Simulation summary

trigonal MoRbTeO6 (P312, #149) by PBEsol → cell volume 152.1 Å³, number of formula units Z 1
rhombohedral V2N (R-3m, #166) by PET-MAD-S 1.6 (machine-learned potential) → cell volume (hexagonal axes, 9 atoms) 92.68 Å³, volume per atom 10.30 Å³
ZnIn2SnP4 (I-4) by HSE06 → cell volume (16 atoms) 386.9 Å³, volume per atom 24.18 Å³
Sr4Sn11TcO16 (Pm) by r²SCAN → cell volume (32 atoms) 593.3 Å³
monoclinic W2TaN3 (Pm, #6) by r²SCAN → cell volume (Z = 1) 62.58 Å³
MgGa2Se4 (I-4) by HSE06+D3 → cell volume (Z = 2) 339.2 Å³
rhombohedral AlGaAg2Sc4 (R-3m, #166) by r²SCAN → cell volume (hexagonal axes, 24 atoms) 472.1 Å³
monoclinic InBa3N (C2/m, #12) by r²SCAN → cell volume (20 atoms) 725.4 Å³
HgTe (F-43m) by BLYP+D3(BJ) → cell volume 274.1 Å³, number of atoms in the cell 8
WNbC (P-3m1) by PBEsol → cell volume 78.16 Å³, number of atoms in the cell 6
trigonal In2NP (P3m1, #156) by LDA → cell volume 157.7 Å³, number of atoms in the cell 8
In2Ga3Al3N8 (P3m1) by HSE06 → cell volume 191.7 Å³, number of atoms in the cell 16
diamond-cubic Ge (Fd-3m, #227) by SOGGA → cell volume (8 atoms) 180.2 Å³
tetragonal Fr5HF4 (I4/m, #87) by PET-MAD-S 1.6 (machine-learned potential) → cell volume (20 atoms) 604.2 Å³
orthorhombic AlZn3 (Pmmm, #47) by r²SCAN → cell volume (4 atoms) 59.44 Å³, volume per atom 14.86 Å³
tetragonal Cu3Co (I4/mmm, #139) by PBEsol → cell volume (Z = 2) 88.83 Å³, volume per atom 11.10 Å³
monoclinic ZrSn2GeS4Se4 (C2, #5) by PBEsol → cell volume 677.3 Å³, number of formula units Z 2, volume per atom 28.22 Å³
tetragonal Ga5FeLu (P4/mmm, #123) by r²SCAN → cell volume (Z = 1) 117.7 Å³, volume per atom 16.81 Å³
ScZr5Cu6 (Immm) by r²SCAN → cell volume (24 atoms) 414.0 Å³
rutile-type CoF2 by MS2 → cell volume (Z = 2) 69.96 Å³
cubic Al2ZnNi (Fm-3m, #225) by r²SCAN → cell volume (Z = 4) 208.8 Å³
trigonal Ga2InN3 (P3m1, #156) by PBEsol → cell volume 76.23 Å³, number of atoms in the cell 6, volume per atom 12.70 Å³
SrMg3GeN4 (I41/a) by r²SCAN → cell volume (144 atoms) 1881 Å³
triclinic FeSc2 (P-1, #2) by r²SCAN → cell volume (Z = 2) 119.0 Å³
hexagonal CuCaAs (P-6m2, #187) by HSE06 → cell volume (Z = 1) 61.45 Å³, volume per atom 20.48 Å³
tetragonal Ni2CaSiAs (I4mm, #107) by PBEsol → cell volume (10 atoms) 153.0 Å³
orthorhombic GaYBa2Te5 (Cmc21, #36) by HSE06 → cell volume (Z = 4) 1299 Å³
monoclinic InNa5S4 (C2, #5) by r²SCAN → cell volume 497.0 Å³, number of atoms in the cell 20
cubic AgLaO3 (Pm-3m, #221) by rSCAN → cell volume (Z = 1) 66.67 Å³
trigonal AlCaSiH (P-3m1, #164) by r²SCAN+D3 → cell volume (8 atoms) 138.5 Å³, volume per atom 17.31 Å³
tetragonal GaAlAg2Te4 (I-4, #82) by r²SCAN → cell volume 491.5 Å³, number of formula units Z 2
hexagonal Al3Hf2Mg (P63/mmc, #194) by PBE → cell volume (Z = 2) 218.4 Å³